First-principles data

| Compound | Space group | System | Theory | Remark | Result |
|---|---|---|---|---|---|
| Sr2ScO3Br | P4/nmm | - | r2SCAN+rVV10 | - | density of states effective mass for electrons 0.63 m0; CB effective density of states at 300 K 1.3e+19 cm⁻³; E_CB2 − E_CB1 0.10 eV; hole effective mass 1.8 m0; hole DOS effective mass 3.7 m0; effective DOS Nv (T = 300 K) 1.8e+20 cm⁻³ |
| BiMnO3 (bismuth manganite) | C2/c | (001) facet, O termination above Mn | r2SCAN | - | vacuum work function 5.5 eV |
| HfRu5Ga4 | P4/mmm | - | r2SCAN | - | absorption cross section per unit volume of a small sphere in water from 400 to 700 nm 13 μm²/μm³; absorption cross section per unit volume of a small sphere in water from 700 to 1350 nm 10 μm²/μm³ |
| Na3LaPa2Te6 | C2/m | - | r2SCAN+rVV10 | - | largest sphere-integrated spin magnetic moment 1.46 Bohr magnetons |
| Ag2CuSnS4 | I-4 | Sn-site Bi (Bi(Sn)), substituted fraction x = 1/4 | HSE06 | - | near-Fermi-level density of states (DOS, window half-width ≈ 0.4 eV) 0.454 states/eV per atom |
| SbO2(OH) | Fdd2 | - | r2SCAN shifted to the HSE06 gap | - | refractive index in the long-wavelength limit 1.67; ion-clamped dielectric constant 2.80; refractive index at a wavelength of 589 nm 1.70; Δn(λ → ∞) 0.019; double refraction for 589 nm light 0.021; Abbe number (νd) 33 |
| ZnNi4O8 | R-3m | - | r2SCAN+U | - | vibrational free energy at 50 K 79 meV per atom; vibrational free energy at 100 K 78 meV per atom; vibrational free energy at 200 K 72 meV per atom; vibrational free energy at 298 K 60 meV per atom; vibrational free energy at 600 K -9 meV per atom; vibrational free energy at 1000 K -156 meV per atom |
| YF3 (yttrium fluoride) | P63/m | F-site S (S(F)), in the growth environment that most promotes this defect | r2SCAN with HSE06 band edges | further charges may be stable | formation energy for EF in the middle of the band gap 2.51 eV |